AlNi6B2 [#71] by DFT-r2SCAN -> energy of formation -0.33 eV/atom
CdSe2 [#58] by r2SCANh -> energy of formation -0.46 eV/atom